CuFe3Mn2O24P6 [P1] by r2SCAN+U → average QTAIM atomic volume of Cu 8.1 Å3, average QTAIM atomic volume of Mn 9.1 Å3, average QTAIM atomic volume of Fe 7.6 Å3, average QTAIM atomic volume of P 2.8 Å3, average QTAIM atomic volume of O 14.8 Å3
HInO5S [C2/c] by r2SCAN → average QTAIM atomic volume of In 11.4 Å3, average QTAIM atomic volume of H 1.8 Å3, average QTAIM atomic volume of S 3.4 Å3, average QTAIM atomic volume of O 15.8 Å3
MgTi3Zn4 [Pmmm] by r2SCAN → average QTAIM atomic volume of Mg 5.8 Å3, average QTAIM atomic volume of Ti 12.4 Å3, average QTAIM atomic volume of Zn 20.5 Å3
PScSe4 [C2/m] by r2SCAN+rVV10 → average QTAIM atomic volume of Sc 10.9 Å3, average QTAIM atomic volume of P 14.8 Å3, average QTAIM atomic volume of Se 32.2 Å3
Mo6Nb5Ta [Immm] by r2SCAN → average QTAIM atomic volume of Ta 15.9 Å3, average QTAIM atomic volume of Nb 15.0 Å3, average QTAIM atomic volume of Mo 18.2 Å3
InMn4Nb [F-43m] by r2SCAN → average QTAIM atomic volume of Nb 16.5 Å3, average QTAIM atomic volume of Mn 13.5 Å3, average QTAIM atomic volume of In 18.3 Å3
Ga4PdPt3Y2 [P-4m2] by r2SCAN → average QTAIM atomic volume of Y 15.6 Å3, average QTAIM atomic volume of Pd 19.6 Å3, average QTAIM atomic volume of Pt 25.1 Å3, average QTAIM atomic volume of Ga 14.2 Å3
manganese(IV) fluoride [I4_1/a] by r2SCAN+U → average QTAIM atomic volume of Mn 6.4 Å3, average QTAIM atomic volume of F 13.5 Å3
FeV8 [I4/mmm] by r2SCAN → average QTAIM atomic volume of V 12.6 Å3, average QTAIM atomic volume of Fe 15.3 Å3
Cl2EuF2Sr [P4mm] by r2SCAN → average QTAIM atomic volume of Sr 16.8 Å3, average QTAIM atomic volume of Eu 18.4 Å3, average QTAIM atomic volume of Cl 28.1 Å3, average QTAIM atomic volume of F 13.1 Å3
Zr3Ni8Al [R3m] by r2SCAN → average QTAIM atomic volume of Zr 13.5 Å3, average QTAIM atomic volume of Ni 13.4 Å3, average QTAIM atomic volume of Al 11.5 Å3
Ni3Zr [R-3m] by r2SCAN → average QTAIM atomic volume of Zr 12.2 Å3, average QTAIM atomic volume of Ni 13.0 Å3
C6H5IO [P212121] by r2SCAN+rVV10 → average QTAIM atomic volume of C 10.9 Å3, average QTAIM atomic volume of H 5.7 Å3, average QTAIM atomic volume of O 15.6 Å3, average QTAIM atomic volume of I 46.8 Å3
CsNiHfS3 [Cmcm] by r2SCAN → average QTAIM atomic volume of Cs 34.5 Å3, average QTAIM atomic volume of Ni 12.4 Å3, average QTAIM atomic volume of Hf 12.3 Å3, average QTAIM atomic volume of S 27.2 Å3
Hf3Ru2 [P4/mmm] by r2SCAN → average QTAIM atomic volume of Hf 15.6 Å3, average QTAIM atomic volume of Ru 21.3 Å3
Ba3Br2O8Te3 [Pnma] by r2SCAN → average QTAIM atomic volume of Ba 25.0 Å3, average QTAIM atomic volume of Te 21.0 Å3, average QTAIM atomic volume of Br 38.6 Å3, average QTAIM atomic volume of O 16.5 Å3
RhSn5Sr [P4/mmm] by r2SCAN → average QTAIM atomic volume of Sr 18.3 Å3, average QTAIM atomic volume of Rh 21.0 Å3, average QTAIM atomic volume of Sn 27.4 Å3
Mg3PdRh2 [P4/mmm] by r2SCAN → average QTAIM atomic volume of Mg 5.2 Å3, average QTAIM atomic volume of Rh 24.9 Å3, average QTAIM atomic volume of Pd 24.6 Å3
AsInPd5 [P4/mmm] by r2SCAN → average QTAIM atomic volume of Pd 16.8 Å3, average QTAIM atomic volume of In 14.8 Å3, average QTAIM atomic volume of As 14.3 Å3
Ba4Si5Zn3 [P-6m2] by r2SCAN → average QTAIM atomic volume of Ba 28.2 Å3, average QTAIM atomic volume of Zn 21.0 Å3, average QTAIM atomic volume of Si 28.5 Å3
Sr2LaMoO6 [P21/c] by r2SCAN+U → average QTAIM atomic volume of Sr 16.9 Å3, average QTAIM atomic volume of La 18.1 Å3, average QTAIM atomic volume of Mo 9.4 Å3, average QTAIM atomic volume of O 14.6 Å3
CrB-type IrTh by r2SCAN → average QTAIM atomic volume of Th 21.3 Å3, average QTAIM atomic volume of Ir 25.6 Å3
BiCuGdO4 [I4mm] by r2SCAN+U+rVV10 → average QTAIM atomic volume of Gd 13.7 Å3, average QTAIM atomic volume of Bi 18.0 Å3, average QTAIM atomic volume of Cu 11.7 Å3, average QTAIM atomic volume of O 12.5 Å3
Co3Ge [Cmcm] by r2SCAN → average QTAIM atomic volume of Co 10.8 Å3, average QTAIM atomic volume of Ge 12.8 Å3